DFT results

* Rb5GdO4 (Pmmn): r2SCAN+rVV10 distance to the convex hull 22 meV/atom, cohesive energy 3.81 eV/atom, density ρ 4.34 g/cc
* KCuZrF7 (Cmcm): r2SCAN+U distance to the convex hull 4 meV/atom, density ρ 4.08 g/cc
* trigonal AlUTiO6 (P-31c): r2SCAN+U distance to the convex hull 5 meV/atom, density ρ 6.73 g/cc
* monoclinic KSnVSe4 (Pm): r2SCAN+rVV10 distance to the convex hull 17 meV/atom, cohesive energy 3.78 eV/atom, density ρ 4.47 g/cc, ΔHf (incl. SOC) -0.897 eV/atom
* monoclinic InNpCl5 (C2/c): r2SCAN+U distance to the convex hull 197 meV/atom, density ρ 3.63 g/cc
* orthorhombic YbInBr3 (Cmcm): r2SCAN+rVV10 distance to the convex hull 25 meV/atom, cohesive energy 3.48 eV/atom, density ρ 5.58 g/cc, ΔHf (incl. SOC) -1.584 eV/atom
* monoclinic Lu(OH)2Br (P2_1/m): r2SCAN+rVV10 distance to the convex hull 0.0 meV/atom, cohesive energy 4.92 eV/atom, density ρ 6.61 g/cc
* orthorhombic K2Sb(SO4)F3 (P2_12_12_1): r2SCAN distance to the convex hull 0.0 meV/atom, cohesive energy 4.16 eV/atom, density ρ 3.26 g/cc, ΔHf (incl. SOC) -2.228 eV/atom
* orthorhombic GaPoI (Pnnm): r2SCAN+rVV10 distance to the convex hull 0.0 meV/atom, cohesive energy 2.71 eV/atom, density ρ 6.29 g/cc, ΔHf (incl. SOC) -0.345 eV/atom
* rhombohedral Cs2K2HgSb2 (R-3m): r2SCAN+rVV10 distance to the convex hull 17 meV/atom, cohesive energy 1.94 eV/atom, density ρ 3.83 g/cc, ΔHf (incl. SOC) -0.564 eV/atom
* monoclinic PuTaO6 (C2/m): r2SCAN+U distance to the convex hull 255 meV/atom, density ρ 7.41 g/cc
* monoclinic Tl3TbEr2Te6 (C2/m): r2SCAN+rVV10 (remark: 4f levels left out) distance to the convex hull 0.0 meV/atom, density ρ 7.69 g/cc, ΔHf (incl. SOC) -1.188 eV/atom
* monoclinic Cs2CrH4F10 (P2_1/c): r2SCAN+U distance to the convex hull 0.0 meV/atom, density ρ 3.42 g/cc
* rubidium iron feldspar (RbFeSi3O8): r2SCAN+U distance to the convex hull 0.0 meV/atom, density ρ 3.00 g/cc
* tetragonal Rb3Cd2Br7 (I4/mmm): r2SCAN+rVV10 distance to the convex hull 33 meV/atom, cohesive energy 2.81 eV/atom, density ρ 4.21 g/cc
* monoclinic CsCl4 (P2_1/c): r2SCAN+rVV10 distance to the convex hull 1 meV/atom, cohesive energy 2.31 eV/atom, density ρ 2.95 g/cc